| crystal | space group | system | theory | remark | result | expt. |
|---|---|---|---|---|---|---|
| monoclinic Ag2HgSnTe2Se2 | C2 | - | r2SCAN with spin–orbit coupling | The undoped crystal's own electrons and holes change the coefficient by 10 μV/K or more up to 10¹⁹ per cm³ at 300 K, up to 10¹⁹ at 600 K and up to 10²⁰ at 900 K, and the second set's often at heavier doping and lower temperature too. Those values, of which some even have their sign reversed, hang on the gap, and on giving electrons and holes the same relaxation time. r2SCAN usually makes a gap too narrow. HSE06 gives these bands a gap of 0.32 eV | undoped Seebeck coefficient (best conducting, 300 K) -106 μV/K; undoped Seebeck coefficient (best conducting, 600 K) -80 μV/K; undoped Seebeck coefficient (best conducting, 900 K) -84 μV/K; undoped Seebeck coefficient (second, 300 K) -72 μV/K; undoped Seebeck coefficient (second, 600 K) -65 μV/K; undoped Seebeck coefficient (second, 900 K) -67 μV/K | - |
| PbCuAs2O7 | P21/c | - | r2SCAN | - | nearest neighbours (As–O) 1.66 Å; nearest neighbours (Cu–O) 1.95 Å; nearest neighbours (Pb–O) 2.49 Å | - |
| tetragonal Hg2CdZnS4 | I-42m | - | r2SCAN | - | bulk modulus 64 GPa | - |
| Ca (111) deposited on Si-ended CoSi (111) | - | - | r2SCAN+rVV10 | this method failed its lab check | work of separation 2.57 J/m²; work of adhesion (at most twice the metal's surface energy) 1.12 J/m²; contact angle 0 degrees | - |
| cubic PbS (100)/cubic SrTe (100) interface | - | - | r2SCAN+rVV10 with HSE06 band edges | - | valence offset (film less substrate) 0.43 eV | - |
| triclinic Na2HgCdF8 | P-1 | - | r2SCAN | - | plasma frequency 0.38 eV; rms Fermi velocity 0.80 ×10⁵ m/s; resistivity times mean free path 300 ×10⁻¹⁶ Ω m²; lowest plasma frequency 0.09 eV; highest plasma frequency 0.63 eV; resistivity times mean free path along best axis 116 ×10⁻¹⁶ Ω m² | - |
| tetragonal PtHg2 | P4/mmm | - | vdW-DF-cx | - | longitudinal speed of sound 3.11 km/s; transverse speed of sound 1.42 km/s; Debye temperature 166 K | Debye temperature 167 K (tetragonal, from two-phase Hg63Pt37 sample, Mössbauer recoil-free fraction) |
| Fe (110) deposited on Mo-ended Mo2B (001) | - | - | r2SCAN+rVV10 | - | work of separation 5.18 J/m²; work of adhesion (at most twice the metal's surface energy) 5.18 J/m²; contact angle 35 degrees; spacing 2.17 Å | - |
| InVF4 | C2/c | - | r2SCAN+U | - | volume 15 Å³ per atom | - |
| rhombohedral Sn4Bi2Sb | R-3m | - | r2SCAN+rVV10 | - | colour CIELAB (L*) 96; colour CIELAB (a*) 0.00; colour CIELAB (b*) 0.00; colour CIELAB (C*) 0.00 | - |
| Ca2N/ML MoS2 | - | - | r2SCAN+rVV10 with HSE06 band edges | this method failed a lab check: a barrier's change between two contacts, against spectra | electron barrier 0.316 eV; hole barrier 1.76 eV | - |
| amorphous W0.7Si0.2P0.1 | - | - | r2SCAN | a learned potential made the glass; this method failed its lab check | total thermal conductivity (100 K) 1.78 W/(m K); total thermal conductivity (150 K) 2.54 W/(m K); total thermal conductivity (200 K) 3.27 W/(m K); total thermal conductivity (250 K) 3.99 W/(m K); total thermal conductivity (400 K) 6.15 W/(m K); total thermal conductivity (500 K) 7.61 W/(m K) | - |
| tetragonal NiAgIn4 | P4/mmm | - | r2SCAN | - | volume 22 Å³ per atom | - |
| monoclinic YbCuW2O8 | P2/c | - | r2SCAN | - | density 8.36 g/cm³ | - |
| tetragonal NbNiSi2 | P4/nmm | - | r2SCAN with spin–orbit coupling | - | orbital moments (spins along c, Ni) 0.028 μB; orbital moments (spins along a, Nb) 0.000 μB | - |
| rhombohedral potassium metaphosphate | R3m | - | r2SCAN | doubtful | lattice constant c 8.517 Å | - |
| tetragonal ordered Hf0.75Ti0.25O2 | I-42m | Ni_Hf, 4d position, fractional coordinates 0, 0.5, 0.25 | r2SCAN with HSE06 band edges | - | unpaired electrons (charge -4) 0.00 | - |
| rhombohedral FeAlF6 | R-3 | - | r2SCAN+U | without LO-TO splitting | top optical phonon 668 cm⁻¹ | - |
| Ru2Cu2Co | Immm | on the lattice of Ru2Rh2Co | HSE06 | - | net moment 1.2 μB per atom | - |
| SrCaPd2Sn4Si2 | C2 | on the lattice of SrCaPd2Ga4Si2 | r2SCAN-L | - | theoretical band gap 0.0 eV | - |
| amorphous Sb40Se36Te24 | - | - | r2SCAN+rVV10 | a learned potential made the glass | density 5.499 g/cm³; Young's modulus 18.2 GPa; mean coordination 2.59; mean bond length 2.750 Å; formation energy -0.112 eV/atom | - |
| cubic ordered Mg0.25Hg0.75Se | P-43m | - | r2SCAN+rVV10 | - | vibrational free energy (50 K) 20 meV/atom; vibrational free energy (100 K) 11 meV/atom; vibrational free energy (200 K) -21 meV/atom; vibrational free energy (298 K) -64 meV/atom; vibrational free energy (600 K) -239 meV/atom; vibrational free energy (1000 K) -532 meV/atom | - |
| ZrPt5Sb | P4/mmm | - | r2SCAN | - | interband ε2 (3 eV) 16; interband ε2 (5 eV) 9.4 | - |
| TaCo2B2 | I4/mmm | (114) surface, no spin | r2SCAN | - | surface energy 3.3 J/m² | - |